First-principles data

With r2SCAN+rVV10, we obtain for C$_{12}$H$_{14}$Cu$_3$N$_{16}$O$_6$ [P-1] a formation energy of -0.1 eV/atom.